{"formula": "NiMnF4", "sg": "No. 109", "xc": "r2SCAN", "maximum altermagnetic splitting ΔE_max [eV]": 0.13, "mean altermagnetic spin-splitting energy ⟨ΔE⟩ [eV]": 0.038, "energy of the lowest non-altermagnetic order relative to the lowest altermagnetic order [meV per magnetic atom]": 12.4}
{"formula": "FeCl3", "sg": "No. 167", "xc": "r2SCAN+U+rVV10", "maximum altermagnetic splitting ΔE_max [eV]": 0.23, "mean altermagnetic spin-splitting energy ⟨ΔE⟩ [eV]": 0.031, "energy of the lowest non-altermagnetic order relative to the lowest altermagnetic order [meV per magnetic atom]": 36.0}
{"formula": "rutile NiF2", "xc": "r2SCAN+U", "maximum altermagnetic splitting ΔE_max [eV]": 0.40, "mean altermagnetic spin-splitting energy ⟨ΔE⟩ [eV]": 0.050, "energy of the lowest non-altermagnetic order relative to the lowest altermagnetic order [meV per magnetic atom]": 4.1}
{"formula": "InVCl3", "sg": "No. 74", "xc": "r2SCAN+U+rVV10", "maximum altermagnetic splitting ΔE_max [eV]": 0.10, "mean altermagnetic spin-splitting energy ⟨ΔE⟩ [eV]": 0.018, "energy of the lowest non-altermagnetic order relative to the lowest altermagnetic order [meV per magnetic atom]": 8.7}
{"formula": "rhombohedral FeF3", "sg": "No. 167", "xc": "r2SCAN+U", "maximum altermagnetic splitting ΔE_max [eV]": 0.14, "energy of the lowest non-altermagnetic order relative to the lowest altermagnetic order [meV per magnetic atom]": 41.3}
{"formula": "Tl2Cu3Pd2PtO8", "sg": "C2/c", "xc": "r2SCAN+rVV10", "maximum altermagnetic splitting ΔE_max [eV]": 0.48, "mean altermagnetic spin-splitting energy ⟨ΔE⟩ [eV]": 0.101, "energy of the lowest non-altermagnetic order relative to the lowest altermagnetic order [meV per magnetic atom]": 1.1}
{"formula": "orthorhombic perovskite ScCrO3", "xc": "r2SCAN+U", "maximum altermagnetic splitting ΔE_max [eV]": 0.14, "mean altermagnetic spin-splitting energy ⟨ΔE⟩ [eV]": 0.022, "energy of the lowest non-altermagnetic order relative to the lowest altermagnetic order [meV per magnetic atom]": 1.7}
{"formula": "LiFeO2", "sg": "No. 58", "xc": "r2SCAN+U", "maximum altermagnetic splitting ΔE_max [eV]": 0.62, "mean altermagnetic spin-splitting energy ⟨ΔE⟩ [eV]": 0.135, "energy of the lowest non-altermagnetic order relative to the lowest altermagnetic order [meV per magnetic atom]": 88.7}
{"formula": "CuFeTeSe", "sg": "No. 24", "xc": "r2SCAN", "maximum altermagnetic splitting ΔE_max [eV]": 0.40, "mean altermagnetic spin-splitting energy ⟨ΔE⟩ [eV]": 0.071, "energy of the lowest non-altermagnetic order relative to the lowest altermagnetic order [meV per magnetic atom]": 42.8}
{"formula": "TiRuF8", "sg": "No. 14", "xc": "r2SCAN+U", "maximum altermagnetic splitting ΔE_max [eV]": 0.17, "mean altermagnetic spin-splitting energy ⟨ΔE⟩ [eV]": 0.026, "energy of the lowest non-altermagnetic order relative to the lowest altermagnetic order [meV per magnetic atom]": 0.0}
{"formula": "Rb2BeCo2S4", "sg": "No. 134", "xc": "r2SCAN", "maximum altermagnetic splitting ΔE_max [eV]": 0.25, "mean altermagnetic spin-splitting energy ⟨ΔE⟩ [eV]": 0.081, "energy of the lowest non-altermagnetic order relative to the lowest altermagnetic order [meV per magnetic atom]": 0.4}
{"formula": "Mn2FeO5(OH)", "sg": "P21", "xc": "r2SCAN+U", "maximum altermagnetic splitting ΔE_max [eV]": 0.39, "mean altermagnetic spin-splitting energy ⟨ΔE⟩ [eV]": 0.065, "energy of the lowest non-altermagnetic order relative to the lowest altermagnetic order [meV per magnetic atom]": 1.2}